Calculated properties

Formula & Space group & Method & Result \\
\hline
MoCo$_2$ & P6$_3$/mmc, No. 194 & PBEsol & unit cell volume 138.8 Å³; number of atoms in the cell 12 \\
CeAg2Si2 & I4/mmm & r2SCAN & unit-cell volume (10 atoms) 192.7 Å³; volume per atom 19.27 Å³ \\
rock-salt InAs & Fm-3m & r²SCAN+D4 & volume of the conventional unit cell 181.5 Å³; number of atoms in the cell 8 \\
InScO$_3$ & R32, No. 155 & PBE & unit cell volume (hexagonal axes, 30 atoms) 379.4 Å³ \\